Computed values

r2SCAN, for the best-conducting or the mean polarisation gives cubic InPtLi<sub>2</sub> (No. 216) (remark: above a zero of ε1 at 4.18 eV that is too damped to count) a first plasmon energy E<sub>p</sub> (best-conducting or mean polarisation) of 7.04 eV.

r2SCAN, for the best-conducting or the mean polarisation gives Mg2ZnGa (I4/mcm) a first plasmon energy E<sub>p</sub> (best-conducting or mean polarisation) of 12.59 eV.